Calculated properties

According to a learned potential, harmonic, on a structure that the potential relaxed and DFT didn't, Sn3Ti5 [P63/mcm, #193] has an upper-to-lower edge frequency ratio of the lowest phonon band gap (machine-learning potential, 1 if no gap) of 1, a ZPE (MLIP) of 34.0 meV per atom and a harmonic lattice entropy at 298 K from ML force field phonons of 250.4 J/(mol K).
At the r2SCAN level, Ni6Mo6C [Fd-3m, #227] shows a phonon contribution to the entropy (T = 50 K) of 17 J/(mol K), a phonon contribution to the entropy (T = 100 K) of 88 J/(mol K), a phonon contribution to the entropy (T = 200 K) of 235 J/(mol K), a phonon contribution to the entropy (T = 298 K) of 344 J/(mol K), a phonon contribution to the entropy (T = 600 K) of 558 J/(mol K) and a phonon contribution to the entropy (T = 1000 K) of 720 J/(mol K).
According to r²SCAN+rVV10, amorphous Sb19Ge18Te63 (remark: a learned potential made the glass) has a S_vib(300 K) of 5.88 k_B per atom and a zero-point vibrational energy (ZPVE) of 18.3 meV per atom.
At the r2SCAN level, Pu2F5 [Ibam, #72] shows a distance to the convex hull of 0.0 meV per atom, an E_coh of 5.55 eV atom⁻¹, a DOS at the Fermi level of 1.26 per eV per atom, a γ_bare of 20.79 mJ/(mol K²), a ρ_calc of 10.14 g/cc and a formation energy with SOC of -3.922 eV atom⁻¹.
According to r2SCAN, TiAs2 (titanium diarsenide) [Pnma, #62] has a distance to the convex hull of 20 meV per atom, an E_coh of 4.16 eV atom⁻¹, a DOS at the Fermi level of 0.19 per eV per atom, a γ_bare of 1.38 mJ/(mol K²) and a ρ_calc of 6.50 g/cc.
At the PBEsol level, rock-salt SnAs [Fm-3m] (at 3 GPa) shows an average linear CTE at 300 K of 12.56 ppm/K, a thermodynamic Grüneisen parameter γ_th at 300 K of 1.834, a molar heat capacity at constant pressure and 300 K of 49.90 J/(mol K) and an entropy (298.15 K) of 81.60 J/(mol K).
At the r2SCAN level, Mg2ZrRh3 [P-3m1] shows a distance to the convex hull of 0.0 meV per atom, an E_coh of 5.00 eV atom⁻¹, a DOS at the Fermi level of 0.30 per eV per atom, a γ_bare of 4.26 mJ/(mol K²) and a ρ_calc of 7.90 g/cc.
At the r2SCAN level, W3Ta [Immm, #71] shows a specific heat (300 K) of 0.132 kJ/(kg K) and a C_el of 1.2 J/(mol K).
In the lab, CdGa2S4 (I-4) shows a heat capacity of 162 J/(mol K) (300 K). At the a learned potential, harmonic, at constant volume, without any electrons' part, on a structure that the potential relaxed and DFT didn't level, defect chalcopyrite CdGa2S4 [I-4] shows a harmonic vibrational heat capacity at T = 298 K using a machine-learning force field (MLFF) of 155.4 J/(mol K).
At the r2SCAN level, Au5La2Si3 [Ibam, #72] shows a distance to the convex hull of 4 meV per atom, an E_coh of 4.58 eV atom⁻¹, a DOS at the Fermi level of 0.42 per eV per atom, a γ_bare of 9.9 mJ/(mol K²), a ρ_calc of 11.01 g/cc and a formation energy with SOC of -0.714 eV atom⁻¹.
According to r²SCAN+U, hexagonal rubidium hexafluoromanganate(IV) (Rb2MnF6) has a C_v(50 K) of 64.8 J/(mol K), a C_v(100 K) of 111.6 J/(mol K), a C_v(200 K) of 163.8 J/(mol K), a C_v(298 K) of 189.0 J/(mol K), a C_v(600 K) of 214.2 J/(mol K) and a C_v(1000 K) of 220.5 J/(mol K).
At the r2SCAN level, Zn8Pt4Sr [I4/mmm, #139] shows a distance to the convex hull of 45 meV per atom, an E_coh of 3.32 eV atom⁻¹, a DOS at the Fermi level of 0.35 per eV per atom, a γ_bare of 10.8 mJ/(mol K²), a ρ_calc of 10.93 g/cc and a formation energy with SOC of -0.514 eV atom⁻¹.